Calculated properties

Calculations on Ti₃VNiZn (Imm2) with BEEF-vdW (remark: doubtful: the cell and its end members may not have kept one structure) yield a ΔE_mix vs. P4/mmm Ti₄NiZn and P4/mmm V₄NiZn of 46.32 meV/atom.